compound & space group & theory & splitting of the top two valence bands [eV] \\
\hline
matlockite-type bismuthyl iodide & - & r²SCAN+rVV10 & 0.00 \\
Rb2Se3 & Cmc2_1 & r²SCAN+rVV10 & 0.09 \\